Formula; Space group; Functional; Occupied S 3p band center relative to the valence band maximum [eV]
Bi₂Po₂S; R-3m; r2SCAN+rVV10; -2.78